DFT results

AgCuBa₂N (P2₁/m, monoclinic) / r2SCAN+rVV10 / volume of the unit cell: 257.7 Å³ / number of formula units Z: 2 / volume per atom: 25.77 Å³
Pd₆Sc₅Ca (Cmmm, orthorhombic) / DFT-r2SCAN / volume of the unit cell: 441.4 Å³ / number of atoms in the cell: 24
InCdCsTe₃ (C2/c, monoclinic) / RPBE / volume of the unit cell (Z = 16): 4370 Å³ / volume per atom: 45.52 Å³
W2TaSi6 (Fmmm) / DFT-PBEsol / volume of the unit cell (36 atoms): 492.7 Å³
Sn₂CdPbTeSe₃ (Pmmm, orthorhombic) / DFT-PBEsol / volume of the unit cell: 215.4 Å³ / number of formula units Z: 1
Co₅RuMoTa (Pmm2, orthorhombic) / DFT-PBEsol / volume of the unit cell: 94.92 Å³ / number of atoms in the cell: 8
Ga₃Ru₄Ta (I4/mmm, tetragonal) / DFT-r2SCAN / volume of the unit cell: 223.8 Å³ / number of formula units Z: 2 / volume per atom: 13.99 Å³
Ga₃PAs₂ (P3m1, trigonal) / revPBE / volume of the unit cell (6 atoms): 142.2 Å³
Ni2Si (Pnma) / PBE0 / volume of the unit cell (12 atoms): 128.3 Å³
PtMg₂O₄ (Pbam, orthorhombic) / DFT-HSE06 / volume of the unit cell (Z = 2): 141.9 Å³ / volume per atom: 10.14 Å³
chalcopyrite silver aluminum diselenide / DFT-HSE06 / volume of the unit cell: 396.8 Å³ / number of formula units Z: 4
Ta2Te3 (C2/m) / rev-vdW-DF2 / volume of the unit cell (Z = 4): 524.4 Å³ / volume per atom: 26.22 Å³
aluminium monosulfide (P6₃/mmc, hexagonal) / DFT-HSE06 / volume of the unit cell (8 atoms): 194.7 Å³ / volume per atom: 24.34 Å³
BiSr₄SbN (Cmcm, orthorhombic) / r2SCAN+rVV10 / volume of the unit cell: 879.5 Å³ / number of formula units Z: 4
AgGa3As2Se2 (P-4m2) / DFT-HSE06 / volume of the unit cell (Z = 1): 192.7 Å³
Mg3Cd2Be2ZnS8 (P2) / DFT-PBEsol / volume of the unit cell (16 atoms): 323.4 Å³